Computed values

With DFT (r2SCAN), we obtain for Zn16MgLa2 in R3m a rigidity modulus of 57.0 GPa, a Young's modulus of elasticity of 139 GPa, a negative ratio of transverse to axial strain of 0.22, a volumetric mass density of 7.11 g/cm³, a bulk modulus B of 83.7 GPa and a universal anisotropy index A^U of 0.04. Calculations on Ni2RuZnN in P4/mmm with DFT (r2SCAN) yield a minimum Ni–N interatomic distance of 1.89 Å, a minimum Ru–N interatomic distance of 1.96 Å and a minimum Ru–Zn interatomic distance of 2.67 Å. Calculations on Bi2Te3-type indium(III) telluride in R-3m with PET-MAD-S 1.6 (machine-learned potential) (remark: doubtful: it includes the strain energy of another functional's geometry) yield a structural energy difference relative to the F-43m form of 31.59 meV per atom. Calculations on Ru2AuO3F6 in Cm with DFT (r2SCAN) yield an absolute local spin moment on Au including SOC of 0.50 μ_B and a net spin moment μ_S from a spin-orbit calculation of 0.94 μB per formula unit. With r2SCAN+rVV10, we obtain for Ba2ZnSb2 in Ibam a barium phonon band centre of 79 1/cm, a zinc phonon band centre of 129 1/cm and an antimony phonon band centre of 97 1/cm. With r2SCAN+SOC, we obtain for Fe4ZrB2 in P42/mnm a spin contribution to the magnetization of 1.29 T. Calculations on Ni6SrBa in R-3m ((2,2) superlattice) with MS-PBEl yield a N(E) within ~0.4 eV of E_F of 1.121 states/eV per atom, a spin polarization around the Fermi energy of -21.37 % and a maximum local spin moment of 0.293 μ_B. With DFT (PBEsol), we obtain for Ni9Ge in P4/m a total magnetic moment per atom of 0.32 μB per atom. Calculations on IrPt2Zn5 in I4/mmm with DFT (r2SCAN) yield a volume per atom of 14.0 Å³/atom. Calculations on cubic Laves phase Fe2Zr with DFT (r2SCAN) yield an imaginary part of the interband dielectric function at 0.5 eV of 25, an imaginary part of the interband dielectric function at 0.75 eV of 27, an imaginary part of the interband dielectric function at 1 eV of 43, an imaginary part of the interband dielectric function at 1.25 eV of 36, an imaginary part of the interband dielectric function at 1.5 eV of 35 and an imaginary part of the interband dielectric function at 2 eV of 27. Calculations on Pu2InNaCl8 in P2/m with r2SCAN+U yield a n(In 5s) per atom summed over filled states of 1.9, a centroid of the occupied In 5s PDOS (E_VBM = 0) of -1.84 eV, a n(In 5p) per atom summed over filled states of 0.7, a n(Pu 6d) per atom summed over filled states of 1.7, a n(Pu 5f) per atom summed over filled states of 5.2 and a centroid of the occupied Pu 5f PDOS (E_VBM = 0) of -0.96 eV. Calculations on Mo8NbTa in Cmmm ((001) in-plane biaxial strain of +1%) with r2SCAN+SOC yield a volume per atom of 16.2 Å³/atom. Calculations on TiMn3Li3O8 in P-1 with r2SCAN+U yield an electric field gradient V_zz at Ti of 7.00 ×10²¹ V/m², an asymmetry parameter η of the Ti EFG tensor of 0.49, a Ti quadrupolar coupling constant C_Q (absolute value) of 41.8 MHz and a Ti NQR frequency ν_NQR (highest line) of 8.73 MHz. With DFT (r2SCAN), we obtain for Ru3MnSc4 in I4/mmm a rigidity modulus of 57.9 GPa, a Young's modulus of elasticity of 151 GPa, a negative ratio of transverse to axial strain of 0.30, a volumetric mass density of 6.62 g/cm³, a bulk modulus B of 127 GPa and a universal anisotropy index A^U of 0.11. Calculations on MgSrTe2 in R-3m with DFT (PBEsol) yield a volume per atom of 30.7 Å³/atom. With hybrid DFT (HSE06), we obtain for Mg on Li's site in RbLiHfS3 in Cmcm (remark: further charges may be stable) a charge-state transition level (0/+) referenced to the VBM of 2.50 eV and a charge-state transition level (0/+) under the CBM of 0.02 eV. With HSE06+SOC, we obtain for n-type carriers in Ag2SO3 (silver sulfite) in P21/c a S (900 K, doping 1e+18 cm⁻³) of -759 μV K⁻¹, a S (900 K, doping 1e+19 cm⁻³) of -560 μV K⁻¹, a S (900 K, doping 1e+20 cm⁻³) of -362 μV K⁻¹ and a S (900 K, doping 1e+21 cm⁻³) of -162 μV K⁻¹. Calculations on HoPrS3 in Cmcm with hybrid DFT (HSE06) (remark: 4f levels left out) yield a calculated minimum direct band gap of 1.96 eV. Calculations on P-4m2 AlInP2(100) [zincblende (110)] on Fm-3m HfO2(110) with r2SCAN+rVV10 yield an ideal work of separation (W_sep) of 1.36 J m⁻², a d_min (film–substrate) of 1.71 Å and an interfacial dipole shift of 2.51 eV. With DFT (r2SCAN), we obtain for Ac2PtZn3 in Pmm2 a mean net atomic charge of Ac from Bader analysis of 1.60 e, a mean net atomic charge of Pt from Bader analysis of -1.61 e and a mean net atomic charge of Zn from Bader analysis of -0.53 e. Calculations on an Al2O3(0001) [R-3c]/SnO2(100) [P42/mnm] heterostructure with r2SCAN+rVV10 with HSE06 band edges yield a valence band offset ΔE_v (positive if lower in SnO2) of 1.66 eV and a conduction band offset ΔE_c (positive if lower in SnO2) of 7.00 eV. With r2SCAN+U, we obtain for Hg3CuO4 in P-4 a volume per atom of 14.6 Å³/atom. Calculations on Ga2Ti6As in P-62m with DFT (r2SCAN) yield a volume per atom of 16.3 Å³/atom. With r2SCAN shifted to the HSE06 gap, we obtain for Na3Si3N5 in P-1 a refractive index at 589 nm in a direction 49° from the b axis of 1.87, a refractive index n at 42° from [100] (λ = 589 nm) of 1.88 and a refractive index n at 50° from [100] (λ = 589 nm) of 1.93. Calculations on ScCuPbS3 in Cmcm with r2SCAN+SOC yield a spin-orbit-induced spin splitting in the valence band of 0.00 meV, a spin-splitting coefficient α_VB of 0.00 eV Å, a SOC-induced conduction-band spin splitting of 0.00 meV and a conduction-band spin-splitting coefficient α of 0.00 eV Å. Calculations on Na2PtB2O6 in R-3 with DFT (r2SCAN) yield a formation energy from the elements of -1.94 eV/atom. With HISS, we obtain for the (010) surface plane of Sr2FeNbO6 (strontium iron niobate) in P21/c (11.1-Å-thick slab) (remark: not the ground state; doubtful: it includes the strain energy of another functional's geometry) a surface energy σ of 1.28 J m⁻². Calculations on a V_Li center in LiGeBO4 in I-4 with hybrid DFT (HSE06) (remark: further charges may be stable) yield a charge-state transition level (0/+) referenced to the VBM of 0.60 eV, a charge-state transition level (0/+) under the CBM of 6.18 eV, a charge-state transition level (-/0) referenced to the VBM of 1.14 eV and a charge-state transition level (-/0) under the CBM of 5.64 eV. Calculations on CaRhGa6 in P4/mmm with DFT (r2SCAN) yield a DOS at the Fermi level of 0.29 per eV per atom. With DFT (r2SCAN), we obtain for Sn2PdLa5 in Pbam a resistivity–mean free path product along the worst axis of 84.1 ×10⁻¹⁶ Ω m². With anisotropic Eliashberg theory in r2SCAN, we obtain for Zr4NbN5 in I4/m a T_c (anisotropic Eliashberg, r2SCAN) of 15.0 K. With DFT (r2SCAN), we obtain for CaPuO2I in P21/m a total magnetic moment per atom of 0.00 μB per atom.